{"formula": "thortveitite-type manganese(II) pyrovanadate", "case": "under biaxial strain of -2.4% in the (001) plane", "xc": "HSE06 hybrid DFT", "lowest q = 0 optical phonon frequency ν_opt (minus sign if imaginary) [cm⁻¹]": 64.54}